Simulation summary

[r2SCAN with independent particles and HSE06's gap, at 589 nm] TiPo3O8 (Ia-3, #206), gap: HSE06, wavelength: 589, thickness: 500: refractive index at 589 nm, if that lies below the direct gap = 2.46, birefringence at 589 nm, if that lies below the direct gap = 0.000
[r2SCAN with independent particles and G0W0's gap, at 589 nm] zircon-type scandium vanadate (I4_1/amd, #141), gap: G0W0, wavelength: 589, thickness: 500: refractive index at 589 nm, if that lies below the direct gap = 2.16, birefringence at 589 nm, if that lies below the direct gap = 0.169